formula, space group, theory, result
CsCuS, Cmcm, r2SCAN+rVV10, unit cell volume 367.0 Å³; number of atoms in the cell 12
Al2Ge2TeSe, #160, r2SCAN+rVV10, unit cell volume (hexagonal axes) 470.3 Å³; number of formula units Z 3
ZrLi2Cl6, #163, r2SCAN+rVV10, unit cell volume 401.9 Å³; number of formula units Z 2
CsCl-type TiZn, -, r²SCAN, unit cell volume 30.44 Å³; number of atoms in the cell 2; volume per atom 15.22 Å³
CuPd2Pt, #65, r²SCAN, unit cell volume (8 atoms) 114.0 Å³; volume per atom 14.25 Å³
SnBaS2, #14, MS2, unit cell volume (Z = 4) 471.8 Å³
K5AgSe3, P-62m, GGA-PBEsol, unit cell volume (Z = 1) 319.4 Å³; volume per atom 35.48 Å³
CdZn2S3, Cc, r²SCAN, unit cell volume (24 atoms) 511.9 Å³; volume per atom 21.33 Å³